DFT results

Ni2 Sc1 Zn1 [P4/mmm, tetragonal], (1 1 0) surface, d_slab = 11.0 Å / DFT-LDA / density of states within about 0.2 eV of the Fermi level: 0.488 states/eV per atom
Al1 In2 P3 [I4/mmm, tetragonal] / r²SCAN+D4 / density of states within about 0.2 eV of the Fermi level: 0.411 states/eV per atom